cubic Mg2KRbF6 in Fm-3m by DFT (PBEsol) -> electron effective mass 0.49 m_e
triclinic BiLi2AsF12 in P-1, (001) biaxial strain, ε_∥ = +1.6%, ε_⊥ = 0 by DFT (PBE) -> electron effective mass 2.00 m_e
trigonal Zn2SeTe in P3m1 by WC -> electron effective mass 0.09 m_e
TaInN2 in P3m1 by DFT (PBE) (remark: doubtful: the gap is so narrow that the bands may be inverted) -> electron effective mass 0.29 m_e
BiAgCs2Cl6 double perovskite in Fm-3m, P = 2 GPa by DFT (PBEsol) -> electron effective mass 0.37 m_e
rhombohedral MgCdTe2 in R3m by DFT (PBE) -> electron effective mass 0.11 m_e
MgCN2 in R-3m by DFT (r2SCAN) -> electron effective mass 0.94 m_e
cubic BaF2 by DFT (PBEsol) -> electron effective mass 0.48 m_e
antifluorite K2Te, +2% strain applied along the [001] axis by PW91 -> electron effective mass 0.30 m_e
rhombohedral TiSiC2 in R3m by DFT (r2SCAN) -> electron effective mass 0.72 m_e
trigonal PTeI in P3m1 by DFT (r2SCAN) -> electron effective mass 0.35 m_e
zinc blende CdTe in F-43m, +3% uniaxial deformation along [001], cell otherwise fixed by DFT (r2SCAN) -> electron effective mass 0.08 m_e [lab value: unstrained CdTe (zincblende, F-43m): electron mass = 0.1 m_e]